Simulation summary

r²SCAN run on NbPtSi (Pnma, orthorhombic) finished: volume-specific absorption cross-section σ_abs/V of a small sphere in H₂O (400–700 nm) = 12 μm²/μm³, volume-specific absorption cross-section σ_abs/V of a small sphere in H₂O (700–1350 nm) = 4.2 μm²/μm³